Simulation summary

| Crystal | Space group | System | Theory | Remark | Result |
|---|---|---|---|---|---|
| Na3HF2 | Immm | - | SevenNet-0 (machine-learned potential) | without LO-TO splitting | highest phonon wavenumber at q = 0 (without LO–TO splitting) 818 cm⁻¹ |
| Cu7Ge3 | C2/m | - | DFT-r2SCAN | - | unscreened free-carrier plasma energy ħω_p 7.12 eV; smallest principal Drude plasma energy ħω_p 6.61 eV; ħω of the lowest plasmon 17.13 eV; negative of the ratio of the real to the imaginary part of the permittivity at 633 nm 0.94; solar energy absorption of an opaque layer 24 %; visible light transmittance of a 10 nm film 26 % |
| PtTa2 | I4/mmm | - | PET-OMat-S (machine-learned potential) | - | ΔEf -0.44 eV/atom |
| InGaAs2(001) (P-4m2) [zincblende (100)] on CuI(100) (F-43m), fit 2 | - | - | r2SCAN+rVV10 | not checked against measurements | valence-band offset (InGaAs2 minus CuI) -0.69 eV; conduction-band offset (InGaAs2 minus CuI) -1.99 eV |
| AlTi3C | C2/m | Au_Ti, 1-in-21 replacement | vdW-DF-cx | doubtful: it includes the strain energy of another functional's geometry | substitution energy E_sub 2.16 eV |
| Au(110) (Fm-3m) on SrZrN2(10-14) (R-3m) | - | - | r2SCAN+rVV10 | this method failed a lab check: work of separation | W_sep 1.58 J m-2 |
| Ba2SeH2 | I4/mmm | uniaxially strained by +1.6% along [100] | SCAN | - | calculated lowest direct band-gap energy E_dir 2.378 eV |
| BaYZn3CoO7 | Cmc21 | - | r2SCAN+U | - | EFG Vzz (Ba) -4.87 ×10²¹ V/m²; Ba quadrupolar asymmetry parameter ηQ 0.55; magnitude of CQ(Ba) 27.8 MHz; max. NQR freq. (Ba) 14.6 MHz; EFG Vzz (Y) -2.20 ×10²¹ V/m²; Y quadrupolar asymmetry parameter ηQ 0.99 |
| CsK3Tl2Br6 | C2/m | - | r2SCAN with spin–orbit coupling | - | valence-band spin splitting Δv 0.00 meV; valence-band linear Rashba/Dresselhaus spin-splitting coefficient 0.00 eV Å; CB spin splitting 0.00 meV; spin-splitting parameter α of the conduction band 0.00 eV Å |
| PbS3 | P21/m | wavelength: 400, thickness: 2500, diameter: 30, bias: 5, gap: HSE06, bands: semilocal | HSE06, with r2SCAN's spin-orbit correction | - | calculated photodiode band gap 1.18 eV |
| CdMg3Rb2F12 | R-3m | - | DFT-r2SCAN | - | E above hull 80 meV per atom; cohesive energy per atom 3.96 eV/atom; density ρ 3.47 g cm⁻³ |
| silver plumbite | C2/c | holes | HSE06 with spin–orbit coupling | - | thermopower at 600 K for a doping level of 1e+18 cm⁻³ 710 μV/K; thermopower at 600 K for a doping level of 1e+19 cm⁻³ 511 μV/K; thermopower at 600 K for a doping level of 1e+20 cm⁻³ 314 μV/K; thermopower at 600 K for a doping level of 1e+21 cm⁻³ 129 μV/K |